First-principles data

| Compound | Symmetry | Functional | Reflectance (450 nm) [%] | Reflectance (550 nm) [%] | Reflectance (633 nm) [%] | Reflectance (650 nm) [%] |
|---|---|---|---|---|---|---|
| Ba3Pt2Zn2As4 | No. 164 | r²SCAN+rVV10 | 31 | 34 | 39 | 39 |
| La3Zn3Al | No. 12 | r2SCAN meta-GGA | 60 | 62 | 60 | 60 |
| Ni2PtCu5 | No. 139 | r2SCAN meta-GGA | 58 | 61 | 65 | 65 |
| Nb3Au | No. 123 | r2SCAN meta-GGA | 57 | 59 | 58 | 60 |
| Ca2Pd6Sn | No. 164 | r2SCAN meta-GGA | 52 | 53 | 59 | 59 |
| ZrPdZnAl | F-43m | r2SCAN meta-GGA | 45 | 42 | 51 | 54 |
| Sr5Mg4In | No. 123 | r2SCAN meta-GGA | 58 | 63 | 54 | 54 |
| HgTl2S | No. 160 | r²SCAN+rVV10 | 48 | 45 | 45 | 45 |
| La4Pd5Au2 | No. 10 | r2SCAN meta-GGA | 43 | 40 | 42 | 43 |
| Ag3Br2Cl2 | No. 2 | r²SCAN+rVV10 | 8 | 4 | 34 | 41 |
| La2Ag4Ga3Sn | No. 115 | r2SCAN meta-GGA | 47 | 55 | 59 | 60 |
| Ag4BiP10 | No. 160 | r2SCAN meta-GGA | 38 | 36 | 35 | 35 |
| Sr2Ni4ZnGe3 | P-4m2 | r2SCAN meta-GGA | 47 | 59 | 60 | 61 |
| BaSc2Bi2 | No. 139 | r²SCAN+rVV10 | 34 | 37 | 38 | 37 |
| PdZn4 | No. 65 | r2SCAN meta-GGA | 63 | 69 | 71 | 71 |
| La2ZnSn | No. 123 | r2SCAN meta-GGA | 52 | 56 | 58 | 58 |
| La4PdGe | No. 59 | r2SCAN meta-GGA | 53 | 57 | 56 | 56 |
| BaMg3Al | No. 11 | r2SCAN meta-GGA | 68 | 65 | 65 | 64 |
| BaAu6Sn4 | No. 174 | r2SCAN meta-GGA | 59 | 66 | 67 | 68 |
| MgPt7In2P2 | No. 139 | r2SCAN meta-GGA | 60 | 62 | 62 | 62 |
| SrNi4C2 | No. 65 | r2SCAN meta-GGA | 49 | 45 | 45 | 46 |
| ErWC2 | No. 62 | r2SCAN meta-GGA | 44 | 48 | 48 | 49 |
| SrPt3In2 | No. 191 | r2SCAN meta-GGA | 55 | 68 | 66 | 67 |
| Pd4CuAl | No. 12 | r2SCAN meta-GGA | 53 | 60 | 63 | 64 |
| Zr2Ir2Au | No. 127 | r2SCAN meta-GGA | 46 | 53 | 51 | 51 |
| AgIn6Ga2 | No. 12 | r2SCAN meta-GGA | 85 | 86 | 86 | 86 |
| LaAg3In2 | No. 65 | r2SCAN meta-GGA | 51 | 56 | 62 | 62 |
| Zr4Ag5 | No. 139 | r2SCAN meta-GGA | 58 | 59 | 57 | 57 |
| La3Ni4As4 | No. 71 | r2SCAN meta-GGA | 39 | 43 | 44 | 44 |
| LaCuAl | No. 12 | r2SCAN meta-GGA | 53 | 55 | 56 | 57 |
| Mn5As | No. 65 | r2SCAN meta-GGA | 48 | 47 | 52 | 53 |
| Sc6C2NS3 | No. 12 | r2SCAN meta-GGA | 33 | 35 | 31 | 30 |